First-principles data

Task: estimate the DFT-PBEsol result for Al₆Zn₈Cu₃Sc₂ (space group R-3m, no. 166).
Answer: shear modulus 65 GPa and Young's modulus 161 GPa

Task: estimate the GAM result for AuCs₄Br₃ (space group Cmmm, no. 65) (remark: doubtful).
Answer: hole mass (harmonic mean over directions) 2.549 m_e

Task: estimate the r²SCAN+rVV10 with HSE06 band edges result for interstitial As in α-GeTe (space group R3m) (in the growth that favours it most).
Answer: formation energy with Fermi level in mid gap 2.01 eV

Q: What does r²SCAN+SOC give for ordered Ba₀.₅Ca₀.₅Mo₂O₄ (space group Amm2, no. 38) (+2.4% [001] uniaxial strain)?
A: The density of states within about 0.4 eV of the Fermi level is 0.303 states/eV per atom, the energy relative to the unstrained cell is 5.660 meV/atom and the uniaxial stress, positive in tension is 6.317 GPa.

Q: What does DFT-PBEsol give for a nanosheet of GeSeTe (in-plane strain: -0.5%, biaxial) (remark: doubtful)?
A: The work function is 5.07 eV.

Q: What does DFT-r2SCAN give for As_Si at the MoSi₂(001)/Si(110) interface (at a coverage of 1.59 × 10¹⁴ atoms cm⁻²) (remark: a nearly equal site gives another shift; the contact is strongly strained; the reference site may not be converged; an idealized interface; this method failed its lab check)?
A: The segregation energy (from the interior of Si) is -0.70 eV, the segregation energy (from the interior of MoSi2) is -0.97 eV and the partition energy (inside MoSi2 less inside Si) is 0.27 eV.

Task: estimate the DFT-r2SCAN result for NiCu₄S₄ (space group I-42m, no. 121).
Answer: states at the Fermi level 0.60 per eV per atom

Task: estimate the DFT-r2SCAN result for Na2ZnSiO4 (space group Pna21).
Answer: elastic constant (C11) 111 GPa, elastic constant (C12) 38.7 GPa, elastic constant (C13) 90.2 GPa, elastic constant (C22) 117 GPa, elastic constant (C23) 70.3 GPa and elastic constant (C33) 147 GPa